Calculated properties

crystal  symmetry  method  remark  result
tetragonal InOs4Sc5  P4/m, no. 83  DFT-r2SCAN  -  unit-cell volume (10 atoms) 174.1 Å³; volume per atom 17.41 Å³
tetragonal CuPS3  P42/mnm, no. 136  DFT (LDA)  -  unit-cell volume 387.7 Å³; number of atoms in the cell 20
CsCu(OH)3  Cmcm  DFT-r2SCAN  -  unit-cell volume 432.0 Å³; number of atoms in the cell 32
tetragonal BiCdSrH  P4/nmm, no. 129  r²SCAN+rVV10  -  unit-cell volume 189.8 Å³; number of formula units Z 2
hexagonal SnGe  P63/mmc, no. 194  DFT-PBEsol  -  unit-cell volume 95.21 Å³; number of formula units Z 2
InAlNSb  R3m  DFT-PBE  -  unit-cell volume (hexagonal axes, 12 atoms) 267.2 Å³
AlSbO3  Pcca  r²SCAN+rVV10  -  unit-cell volume (20 atoms) 252.2 Å³
cubic GaLiNa2F6  Fm-3m, no. 225  SevenNet-0 (machine-learned potential)  -  unit-cell volume (40 atoms) 479.1 Å³; volume per atom 11.98 Å³
rhombohedral Pt3RuCa2  R-3m, no. 166  DFT-HSE06  -  unit-cell volume (hexagonal axes, 18 atoms) 329.3 Å³
In3AlAs2Sb2  P3m1  DFT-PBEsol  -  unit-cell volume 239.2 Å³; number of atoms in the cell 8
Mg2Zn2STe3  Pmm2  DFT (LDA)  -  unit-cell volume 220.5 Å³; number of formula units Z 1
monoclinic Ni12La18O41  Cm, no. 8  r²SCAN+U  -  unit-cell volume (Z = 2) 1836 Å³; volume per atom 12.93 Å³
tetragonal Al3CuSb2Te2  P-4m2, no. 115  DFT-r2SCAN  -  unit-cell volume 227.5 Å³; number of atoms in the cell 8
Sr2PtO2S2  Imm2  MACE-MPA-0 (machine-learned potential)  -  unit-cell volume 276.9 Å³; number of atoms in the cell 14; volume per atom 19.78 Å³
Ag2POF5  Imm2  PBEsol+U  doubtful: it relaxed to a cell whose proportions differ from the given one's by over 8%  unit-cell volume (Z = 2) 275.5 Å³
trigonal SnCuNi3Ca2Si  P3m1, no. 156  DFT-r2SCAN  -  unit-cell volume 148.5 Å³; number of atoms in the cell 8; volume per atom 18.57 Å³
monoclinic Zn2Au2LaIn  C2/m, no. 12  HISS  -  unit-cell volume 253.3 Å³; number of formula units Z 2
monoclinic Al7ScN8  Cm, no. 8  r²SCAN+rVV10  -  unit-cell volume 346.6 Å³; number of formula units Z 2
Au6In2Ag  C2/m  DFT-r2SCAN  -  unit-cell volume 333.5 Å³; number of atoms in the cell 18; volume per atom 18.53 Å³
monoclinic SnScO2  C2/m, no. 12  SevenNet-l3i5 (machine-learned potential)  -  unit-cell volume (8 atoms) 122.1 Å³
monoclinic Pd4Y5  C2/c, no. 15  DFT-r2SCAN  -  unit-cell volume 879.1 Å³; number of formula units Z 4; volume per atom 24.42 Å³
tetragonal CaBa5  P4/mmm, no. 123  DFT-HSE06  -  unit-cell volume 379.0 Å³; number of formula units Z 1; volume per atom 63.17 Å³
monoclinic Al3TiN4  Pm, no. 6  MACE-MPA-0 (machine-learned potential)  -  unit-cell volume 88.30 Å³; number of atoms in the cell 8
rhombohedral AlCuRu2Sc4  R-3m, no. 166  DFT-r2SCAN  -  unit-cell volume (hexagonal axes, Z = 3) 411.1 Å³